Computed values

Crystal	Space group	System	Method	Remark	Result	experiment
TiTa2Si2	P4/mbm, tetragonal	-	PBEsol+DMFT	-	Sommerfeld coefficient γ 3.015 mJ/(mol K²)	-
TaRhRu	P6_3/mmc, hexagonal	-	PBEsol+DMFT	-	Sommerfeld coefficient γ 3.732 mJ/(mol K²)	-
CaNi3In2	P6/mmm, hexagonal	-	DFT-r2SCAN	-	energy above the convex hull 107 meV/atom; atomisation energy per atom 3.66 eV/atom; DOS(EF) 0.37 per eV per atom; band-structure Sommerfeld coefficient γ_band 5.22 mJ/(mol K²); calculated density 7.02 g cm⁻³	-
Sc8As3PS3	R-3m	-	DFT-r2SCAN	-	energy above the convex hull 38 meV/atom; atomisation energy per atom 5.25 eV/atom; DOS(EF) 0.45 per eV per atom; band-structure Sommerfeld coefficient γ_band 15.8 mJ/(mol K²); calculated density 3.94 g cm⁻³	-
SrLaMg2Ru	P4/mmm, tetragonal	-	DFT-r2SCAN	-	energy above the convex hull 68 meV/atom; atomisation energy per atom 3.20 eV/atom; DOS(EF) 0.71 per eV per atom; band-structure Sommerfeld coefficient γ_band 8.40 mJ/(mol K²); calculated density 4.24 g cm⁻³	-
W2Mo3Si3	Ibam, orthorhombic	-	DFT-r2SCAN	-	energy above the convex hull 18 meV/atom; atomisation energy per atom 6.16 eV/atom; DOS(EF) 0.47 per eV per atom; band-structure Sommerfeld coefficient γ_band 8.88 mJ/(mol K²); calculated density 10.79 g cm⁻³; formation energy per atom including spin-orbit coupling -0.293 eV/atom	-
Y2AuAs	Cmcm	-	DFT-r2SCAN	-	energy above the convex hull 52 meV/atom; atomisation energy per atom 4.97 eV/atom; DOS(EF) 0.39 per eV per atom; band-structure Sommerfeld coefficient γ_band 3.68 mJ/(mol K²); calculated density 7.60 g cm⁻³; formation energy per atom including spin-orbit coupling -1.356 eV/atom	-
Ni5SnAs2	Immm	-	PBEsol+DMFT	-	Sommerfeld coefficient γ 16.504 mJ/(mol K²)	-
Ti3VIr	Pm-3m, cubic	-	DFT-r2SCAN	-	energy above the convex hull 46 meV/atom; atomisation energy per atom 5.66 eV/atom; DOS(EF) 0.73 per eV per atom; band-structure Sommerfeld coefficient γ_band 8.65 mJ/(mol K²); calculated density 7.98 g cm⁻³; formation energy per atom including spin-orbit coupling -0.491 eV/atom	-
a-SiCN:H (17 at.% Si, 15 at.% C, 18 at.% N and 50 at.% H, 1.943 g/cc)	-	-	r²SCAN+rVV10	a learned potential made the glass	phonon entropy Sph (T = 300 K) 1.052 k_B per atom; vibrational zero-point energy 204 meV/atom	-
BaCa2V2O8	R-3, rhombohedral	-	DFT-r2SCAN	-	heat capacity Cv at 50 K 46 J/(mol K); heat capacity Cv at 100 K 117 J/(mol K); heat capacity Cv at 200 K 203 J/(mol K); heat capacity Cv at 298 K 247 J/(mol K); heat capacity Cv at 600 K 298 J/(mol K); heat capacity Cv at 1000 K 313 J/(mol K)	-
FeNbTe5	P2_1/m, monoclinic	-	r²SCAN+rVV10	-	energy above the convex hull 37 meV/atom; atomisation energy per atom 3.73 eV/atom; DOS(EF) 0.37 per eV per atom; band-structure Sommerfeld coefficient γ_band 6.09 mJ/(mol K²); calculated density 6.85 g cm⁻³; formation energy per atom including spin-orbit coupling -0.263 eV/atom	-
TaNb14Rh	P4/mmm	-	DFT-r2SCAN	-	energy above the convex hull 1 meV/atom; atomisation energy per atom 6.56 eV/atom; DOS(EF) 1.05 per eV per atom; band-structure Sommerfeld coefficient γ_band 39.5 mJ/(mol K²); calculated density 9.30 g cm⁻³; formation energy per atom including spin-orbit coupling -0.093 eV/atom	-
LiCl·H2O	Cmcm, orthorhombic	-	DFT-r2SCAN	-	entropy of lattice vibrations at 50 K 7.0 J/(mol K); entropy of lattice vibrations at 100 K 27.0 J/(mol K); entropy of lattice vibrations at 200 K 64.5 J/(mol K); entropy of lattice vibrations at 298 K 94.0 J/(mol K); entropy of lattice vibrations at 600 K 156.0 J/(mol K); entropy of lattice vibrations at 1000 K 208.0 J/(mol K)	LiCl(H2O) (phase not stated): standard entropy 24.8 cal/(mol K) (298 K)
La9Rh4Ir2	P-3c1, trigonal	-	DFT-r2SCAN	-	energy above the convex hull 27 meV/atom; atomisation energy per atom 5.46 eV/atom; DOS(EF) 0.48 per eV per atom; band-structure Sommerfeld coefficient γ_band 17.1 mJ/(mol K²); calculated density 7.64 g cm⁻³; formation energy per atom including spin-orbit coupling -0.684 eV/atom	-
Hf3VN	Pm-3m, cubic	fixed Hf3TaN cell	PBEsol+DMFT	-	Sommerfeld coefficient γ 16.755 mJ/(mol K²)	-